Compound, Space group, Case, expt., Theory, Remark, Result
cubic zirconium vanadate, Pa-3, -, -, r2SCAN+U, -, V/N 18 Å3/atom
O3-NaCrO2, R-3m, -, -, r2SCAN+U, -, chromium 3d occupation number per atom 4.1; VBM-referenced center of mass of the occupied Cr 3d partial DOS -2.17 eV; oxygen 2p occupation number per atom 5.1; VBM-referenced center of mass of the occupied O 2p partial DOS -3.34 eV
ilmenite TiSnO3, -, holes in the valence band, -, HSE06 with spin–orbit coupling, -, Seebeck coefficient at 300 K and a carrier concentration of 1e+18 cm⁻³ 386 μV/K; Seebeck coefficient at 300 K and a carrier concentration of 1e+19 cm⁻³ 197 μV/K; Seebeck coefficient at 300 K and a carrier concentration of 1e+20 cm⁻³ 61 μV/K
Er, P63/mmc, -, "ordered moment = 9 μB (hcp, for Er, neutron diffraction)", rev-vdW-DF2, 4f moments left out, spin moment of erbium 0.00 μB
PdCr2S4, Fd-3m, -, -, r2SCAN, -, Drude plasma energy ħΩ_p 2.78 eV; rms Fermi velocity ⟨v_F²⟩^(1/2) 3.58 ×10⁵ m/s; product of resistivity and mean free path 24.3 ×10⁻¹⁶ Ω m²; spin polarization P of the electric current -4 %
tetragonal Rb2Ba6Sb5HO, I4/mcm, absolute temperature 300 K, -, r2SCAN+rVV10, -, lattice contribution to the thermal conductivity along a within one grain of size 100 nm 0.82 W m⁻¹ K⁻¹; κL along b in a single 100 nm grain 0.82 W m⁻¹ K⁻¹; κL along c in a single 100 nm grain 0.53 W m⁻¹ K⁻¹
marcasite ruthenium diphosphide, -, -, -, HSE06, -, calculated direct band gap 1.78 eV
Sr2Pd5Cu2Bi, P4/mbm, -, -, r2SCAN, -, Pd–Cu nearest-neighbor distance 2.56 Å; Sr–Cu nearest-neighbor distance 2.84 Å; Pd–Bi nearest-neighbor distance 2.96 Å
tetragonal BaPtSnSi2, I4mm, 119Sn nuclear gamma resonance (NGR) spectrum, -, r2SCAN, -, "δIS (Sn, rel. to CaSnO3 or SnO2) 2.02 mm/s; ΔEQ(Sn) 0.54 mm/s; electric field gradient Vzz at Sn -6.54 ×10²¹ V/m²; Sn quadrupolar asymmetry parameter ηQ 0.00"
orthorhombic RhCuGa2, Cmme, "(001) slab, half a plane of Cu termination above Ga", -, r2SCAN, -, surface energy 1.5 J/m2
rhombohedral Sc4Rh2PtAu, R-3m, -, -, r2SCAN, -, DOS at EF with SOC 0.53 per eV per atom
tetragonal Zr5AgIn4, P4/mmm, -, -, r2SCAN, -, Zr-4d N(EF) per eV per Zr atom 0.90; Ag-4d N(EF) per eV per Ag atom 0.065; In-5s N(EF) per eV per In atom 0.027; In-5p N(EF) per eV per In atom 0.14
cubic Cs2CdFe(CN)6, Fm-3m, -, -, r2SCAN, has imaginary modes; without LO-TO splitting, highest phonon wavenumber at q = 0 (without LO–TO splitting) 2195 cm⁻¹
monoclinic K(HF)2(AsF6), C2/m, -, -, r2SCAN, -, convex hull distance ΔE_hull 31 meV/atom; cohesive energy (E_coh) 3.57 eV atom⁻¹; crystal density 2.71 g/cm^3
orthorhombic Ti3Ta3Mn6Ge5Si, Amm2, "double counting: fixed, bands: r2scan, kelvin: 600", -, r2SCAN+DMFT at 600 K with a fixed double counting, -, magnetic-ion PDOS normalized to the total DOS at the poorer DMFT gap edge (0 when the gap is absent or determined by a wide band) 0.00 %
orthorhombic KV4O10F, Cmc21, (100) slab, -, r2SCAN, -, surface IP 6.8 eV
hexagonal HfTiSnC, P-6m2, -, -, r2SCAN, -, ⟨ε2^inter⟩ (800–2500 nm) 24
monoclinic Fe3OF5, C2/m, -, -, r2SCAN+U, -, K0 121 GPa
orthorhombic Cd2SiO4 (cadmium orthosilicate), Pnma, "gap: HSE06, wavelength: 420, thickness: 500", -, r2SCAN with independent particles and HSE06's gap, -, variation of the optical absorption onset with polarisation 0.04 eV; α at λ = 420 nm 0.00 per μm; theoretical maximum solar cell efficiency for a film 500 nm thick 0.0 %; electronic contribution to the relative permittivity at the independent-particle level 2.91; Abbe number 32.4
In2GaF5, C2/c, interstitial Ga, -, r2SCAN+rVV10 with HSE06 band edges, -, number of unpaired electrons in the +3 charge state 0.00; number of unpaired electrons in the +1 charge state 0.00; number of unpaired electrons in the 0 charge state 1; number of unpaired electrons in the -1 charge state 0.00
monoclinic Ca3Fe6Sn2O16, Pm, -, -, r2SCAN+U, -, average Bader volume of Ca 10.9 Å^3; average Bader volume of Fe 7.9 Å^3; average Bader volume of Sn 10.0 Å^3; average Bader volume of O 13.0 Å^3
trigonal GaSb4Te7, P-3m1, -, -, r2SCAN+rVV10, -, imaginary part of the interband dielectric function at 3 eV 17; imaginary part of the interband dielectric function at 5 eV 2.6
monoclinic C9H11AlN2, C2/m, -, -, r2SCAN+rVV10, -, nitrogen 2p occupation number per atom 3.4; VBM-referenced center of mass of the occupied N 2p partial DOS -5.31 eV; hydrogen 1s occupation number per atom 0.7; VBM-referenced center of mass of the occupied H 1s partial DOS -5.76 eV; aluminum 3p occupation number per atom 1.1; VBM-referenced center of mass of the occupied Al 3p partial DOS -4.25 eV
tetragonal Ni3Sb, I4/mmm, "(100) slab, film thickness 7.3 Å", -, HSE06, -, DOS within ~0.2 eV of EF 0.665 states/eV per atom
Pmmn CuTe(001) on a P21 Te2O5(100) substrate, -, -, -, r2SCAN+rVV10, -, minimum distance across the interface d_min 1.92 Å; interface dipole Δ -3.37 eV
trigonal YbMn2Sb2, P-3m1, -, -, r2SCAN+rVV10, -, net magnetization 0.0 μB per atom
rhombohedral BaCaPCl, R3m, -, -, r2SCAN+rVV10, -, electric field gradient Vzz at Ba 0.90 ×10²¹ V/m²; Ba quadrupolar asymmetry parameter ηQ 0.00; abs(CQ) for Ba 5.14 MHz; max. NQR freq. (Ba) 2.57 MHz; electric field gradient Vzz at Ca 2.62 ×10²¹ V/m²; Ca quadrupolar asymmetry parameter ηQ 0.00
orthorhombic Sc3Sb2Te, Immm, "migration of the Sc vacancy, path: the easiest", -, r2SCAN+rVV10 on a learned potential's paths, -, diffusion barrier 1.88 eV
monoclinic Ca2MgCl6, C2/m, -, -, r2SCAN+rVV10 shifted to the HSE06 gap, -, long-wavelength refractive index 1.68; ion-clamped dielectric constant 2.83; refractive index at 589 nm 1.70; birefringence Δn at long wavelengths 0.040; Δn at 589 nm 0.043; Abbe number 47
BaCu6Te6Se, P2, -, -, r2SCAN, -, B/G 2.23; longitudinal speed of sound 3.56 km s⁻¹; transverse speed of sound 1.89 km s⁻¹; average sound speed v_avg 2.11 km s⁻¹; T_Debye 217 K; minimum lattice contribution to the thermal conductivity 0.49 W m⁻¹ K⁻¹
cubic Mg2NiCu, Fm-3m, -, -, LDA, -, V/N 14 Å3/atom
tetragonal Fe4Ni5, I4/mmm, "neutral V_Fe defect, in the iron-rich limit", -, r2SCAN, -, formation energy 1.9 eV